crystal, space group, case, functional, remark, result, observed
Sr3ZnAl3Ge2, P-62m, -, r2SCAN meta-GGA, -, bulk modulus B 51 GPa, -
tetragonal Rh2CuZn intermetallic, P4/mmm, -, r2SCAN meta-GGA, -, bulk resistivity times mean free path along the axis where the product is largest 7.83 ×10⁻¹⁶ Ω m²; transport spin polarization P_t 5 %, -
hexagonal IrLiAsP, P63mc, -, r2SCAN meta-GGA, -, net spin moment 0.00 Bohr magnetons per atom, -
6H-ZnS, P63mc, at 3 GPa, DFT (PBEsol), -, total (electronic + ionic) dielectric constant 8.6, "ZnS (β, F-43m) at ambient pressure: static permittivity = 8.3"
TlI-type SnS, -, -, r2SCAN+rVV10, -, heat of formation -0.50 eV atom⁻¹, SnS (Pnma): formation enthalpy = -100 kJ/mol (298 K)
orthorhombic MgB2C2, Cmce, -, r2SCAN meta-GGA, without LO-TO splitting, top zone-centre optical mode 1228 cm⁻¹, -
trigonal CuKIF, P3m1, -, r2SCAN+rVV10 shifted to the HSE06 gap, -, refractive index n (λ → ∞) 1.90; clamped-ion dielectric permittivity ε(∞) 3.62; refractive index at 589 nm 1.97; birefringence Δn at long wavelengths 0.247; 589 nm birefringence 0.299; V_d 17, -
Na2Ni3F8, C2/m, -, HSE06 hybrid DFT, -, maximum magnitude of the atomic-sphere moment μ(Ni) 1.76 μ_B, -
rhombohedral HfScNSe2, R-3m, NSP calculation, r2SCAN+rVV10, -, heat of formation -1.91 eV atom⁻¹, -
MgP6N12H4, Cmce, -, HSE06 hybrid DFT, -, clamped-ion dielectric permittivity ε(∞) 3.71; RI 1.93; birefringence δ 0.072; reflectivity below the band gap 0.100; electronic dipole polarizability 24.9 Å³ per formula unit, -
tetragonal CdCu2SiO4(101) surface, I-42m, -, r2SCAN meta-GGA, -, specific surface energy 0.66 J m-2, -
orthorhombic hafnium titanium oxide (Hf3TiO8), Immm, -, r2SCAN meta-GGA, -, "wavenumber of the lowest-lying optical phonon at the Brillouin zone centre (negative if imaginary) 61.34 cm⁻¹; relative permittivity ε_r (electronic contribution, averaged over directions) 4.952; long-wavelength index of refraction (isotropic average) 2.225", -
zinc-blende CdTe, F-43m, Cl on Te's site next to In on Cd's site, r2SCAN meta-GGA, -, association energy (positive = bound) for Cl_Te^+ + In_Cd^+ → (Cl_Te–In_Cd)^2+ -0.47 eV, -
triclinic hafnium zirconium oxide (Hf7ZrO16), P1, vacant Zr site, r2SCAN with HSE06 band edges, -, number of unpaired electrons (q = +3) 1; number of unpaired electrons (q = +1) 1; number of unpaired electrons (q = 0) 0.00; number of unpaired electrons (q = -1) 1; number of unpaired electrons (q = -3) 1; number of unpaired electrons (q = -4) 0.00, -
orthorhombic CoLa2O4, Cmce, -, r2SCAN+U, -, electron effective mass m* 1.20 m0, -
orthorhombic lanthanum indium sulfide (LaInS3), Pnma, "vacant In site, under the most favorable growth conditions for the defect", r2SCAN with HSE06 band edges, further charges may be stable, energy of defect formation with the Fermi level at the gap centre 1.21 eV, -
monoclinic rhodium tin telluride (Rh4Sn3Te), Pm, -, r2SCAN meta-GGA, -, "number of electrons in occupied 5s states per Te atom 1.7; tellurium 5s band centre (filled states only, Fermi level at zero) -12.72 eV; number of electrons in occupied 5p states per Te atom 3.8; tellurium 5p band centre (filled states only, Fermi level at zero) -4.82 eV", -
hexagonal NbCoGa intermetallic, P63/mmc, -, r2SCAN meta-GGA, -, electric field gradient (EFG) V_zz at niobium nuclei -9.53 ×10²¹ V/m²; Nb quadrupolar asymmetry parameter η_Q 0.05; Nb NQCC (absolute value) 73.7 MHz; highest NQR transition frequency for Nb 12.3 MHz; electric field gradient (EFG) V_zz at cobalt nuclei 6.30 ×10²¹ V/m²; Co quadrupolar asymmetry parameter η_Q 0.16, -
Fe3O4, Cmcm, at 15 GPa, DFT (PBEsol), not the ground state, average DOS within approximately ±0.4 eV of the Fermi level 0.881 states/eV per atom; near-E_F spin polarization -48.44 %; highest spin magnetic moment among all atomic sites 3.203 μ_B, "Fe3O4 (Fd-3m) at ambient pressure: ordered moment = 3.7 μB (powder, for Fe, 298 K, B (octahedral) site, room temperature uncertain)"
FeO, Fm-3m, -, r2SCAN+U, -, heat of formation -1.42 eV atom⁻¹, formation enthalpy = -63.7 kcal/mol (nominal FeO)
triclinic BaSiTe3, P-1, -, r2SCAN+SOC, "The undoped crystal's own electrons and holes change the coefficient by 10 μV/K or more up to 10¹⁸ per cm³ at 900 K, and the second set's often at heavier doping and lower temperature too. Those values hang on the gap, and on giving electrons and holes the same relaxation time. r2SCAN usually makes a gap too narrow. HSE06 gives these bands a gap of 1.43 eV", intrinsic conductivity per unit relaxation time (σ/τ) at T = 600 K 0.00020 ×10¹⁸ per Ω m s; intrinsic conductivity per unit relaxation time (σ/τ) at T = 900 K 0.013 ×10¹⁸ per Ω m s, -
BaCaMgAsP, Cmc21, C on As's site, r2SCAN+rVV10 with HSE06 band edges, -, zero-phonon energy for hole capture at a centre of charge -1 0.82 eV; E_rel (h⁺ capture at q = -1) 0.34 eV; mean phonon energy of the q → q + 1 hole-capture transition with q = -1 28 meV; lower bound on the HR factor for hole capture at charge -1 12.0; classical NMP hole-capture barrier (initial charge state -1) 0.17 eV; luminescence peak if a centre of charge -1 captures a hole radiatively 0.48 eV, -
orthorhombic C9H7FN2O, P212121, -, HSE06 hybrid DFT, -, computed direct gap E_g^dir 4.41 eV; computed band gap in the presence of spin-orbit coupling 4.15 eV, -
monoclinic cesium plutonium tin chloride (CsPuSnCl6), C2, -, r2SCAN+rVV10, -, heat of formation -2.00 eV atom⁻¹, -
tetragonal Co2MnAl intermetallic, P4/mmm, -, r2SCAN meta-GGA, -, wavenumber of the lowest-lying optical phonon at the Brillouin zone centre (negative if imaginary) 187.0 cm⁻¹, -
WFe5Al2, I4/mmm, -, r2SCAN meta-GGA, -, "number of electrons in occupied 5d states per W atom 5.2; tungsten 5d band centre (filled states only, Fermi level at zero) -2.85 eV; number of electrons in occupied 3d states per Fe atom 6.8; iron 3d band centre (filled states only, Fermi level at zero) -2.52 eV; number of electrons in occupied 3p states per Al atom 2.6; aluminum 3p band centre (filled states only, Fermi level at zero) -3.84 eV", -
tetragonal Cd3Mg2S4Te, I-4m2, "Cu dopant on a Mg site, 25% Cu doping", r2SCAN meta-GGA, -, total spin magnetic moment of the cell 1 μ_B; highest spin magnetic moment among all atomic sites 0.368 μ_B, -
monoclinic Ga2S3, -, "S self-interstitial, under the most favorable growth conditions for the defect", r2SCAN with HSE06 band edges, -, energy of defect formation with the Fermi level at the gap centre 1.59 eV, -
tetragonal Ni9In2Sn intermetallic, P4/mmm, -, r2SCAN meta-GGA, -, DOS(E_F) (with SOC) 0.75 per eV per atom, -
PdAuIn2, P-3m1, "(10-10) surface, 14.5 Å film", r2SCAN meta-GGA, -, electron work function 3.98 eV, -
tetragonal chromium rhodium titanium oxide (CrRhTiO6), P42nm, -, r2SCAN+U, -, density of states at the Fermi level 0.17 per eV per atom, -
monoclinic mercury oxide (HgO), C2/c, "Cu dopant on a Hg site, sublattice concentration 1/18", HSE06+D3(BJ), -, computed widest DOS gap near the Fermi level E_F 2.097 eV; computed energy gap between occupied and unoccupied states 2.097 eV; total spin magnetic moment of the cell 1 μ_B; highest spin magnetic moment among all atomic sites 0.724 μ_B, undoped HgO (Pnma): band gap = 2.19 eV (photoconductivity)